Computed values

Within PBEsol on HSE06 bands with spin–orbit coupling, electron carriers in cinnabar (mercury sulfide) is found to have a charge-carrier drift mobility μ at a temperature of 300 K of 47 cm²/(V s), a weighted mobility (T = 300 K) of 19 cm²/(V s), a diffusion coefficient D at 300 K of 1.2 cm²/s, a carrier momentum relaxation time τ_m at T = 300 K of 13 fs, an acoustic-mode share of the electrical resistance to the nearest 5 per cent of 15 and a conductivity effective mass m*_c at T = 300 K of 0.49 m₀.
Within PBEsol on HSE06 bands, electron carriers in chalcopyrite magnesium silicon phosphide (I4̄2d) is found to have an a-axis drift mobility (300 K) of 540 cm²/(V s) and a carrier drift mobility in the c direction at 300 K of 450 cm²/(V s).
Hole transport in CdZnTe₂ (P4̄m2) was studied in PBEsol on HSE06 bands with spin–orbit coupling, where its a-axis drift mobility (300 K) equals 180 cm²/(V s) and its carrier drift mobility in the c direction at 300 K equals 120 cm²/(V s).